{"compound": "Li₃BO (013)", "space_group": "Immm", "method": "DFT-r2SCAN", "surface energy [J/m²]": 0.39}
{"compound": "BaIn₂BiSb (20-1)", "space_group": "P2/m", "method": "r²SCAN+rVV10", "surface energy [J/m²]": 0.58}
{"compound": "Ni₂In₃ (0001)", "space_group": "P-3m1", "system": "no spin", "method": "DFT-r2SCAN", "surface energy [J/m²]": 1.21}
{"compound": "Co₆Ni₆H₅ (0001)", "space_group": "P-3m1", "method": "DFT-r2SCAN", "surface energy [J/m²]": 1.09}
{"compound": "Ti₄MoCo (113)", "space_group": "Amm2", "method": "DFT-r2SCAN", "surface energy [J/m²]": 2.21}
{"compound": "PbMg₂₆Se₂₇ (100)", "space_group": "Fm-3m", "method": "DFT-r2SCAN", "surface energy [J/m²]": 0.37}
{"compound": "alpha-copper pyrovanadate (210)", "method": "DFT-r2SCAN", "remark": "may be polar", "surface energy [J/m²]": 0.59}
{"compound": "Cs2BaSn2S4", "space_group": "C2/m", "system": "(010) surface, 4.1 Å film", "method": "DFT (LDA)", "remark": "doubtful: it includes the strain energy of another functional's geometry", "surface energy [J/m²]": 0.27}
{"compound": "TiAl₈ (100)", "space_group": "I4/mmm", "system": "8.6 Å film", "method": "EAM (force field)", "surface energy [J/m²]": 0.90}
{"compound": "BaYZn₂Ge₂ (11-20)", "space_group": "P-3m1", "system": "6.4 Å film", "method": "r²SCAN+SOC", "remark": "doubtful: it includes the strain energy of another functional's geometry", "surface energy [J/m²]": 0.97}
{"compound": "orthorhombic CaZrO3", "space_group": "Pnma", "system": "(100) surface", "method": "DFT-r2SCAN", "surface energy [J/m²]": 1.39}
{"compound": "TiV₂N (131)", "space_group": "C222₁", "method": "DFT-r2SCAN", "surface energy [J/m²]": 2.63}
{"compound": "HfRh₄Zn₂Ga (101)", "space_group": "P4/mmm", "system": "top layer half a plane of Zn, then Rh", "method": "DFT-r2SCAN", "surface energy [J/m²]": 2.30}
{"compound": "Ba2MgSeO6", "space_group": "Fm-3m", "system": "(111) surface, ending in half a plane of Mg over Ba", "method": "DFT-r2SCAN", "surface energy [J/m²]": 1.11}
{"compound": "NiSeS (110)", "space_group": "Imma", "system": "no spin", "method": "DFT-r2SCAN", "surface energy [J/m²]": 0.44}
{"compound": "Pt5Ge2", "space_group": "C2/c", "system": "(110) surface, 9.9 Å film", "method": "DFT-HSE06", "remark": "doubtful: it includes the strain energy of another functional's geometry", "surface energy [J/m²]": 1.71}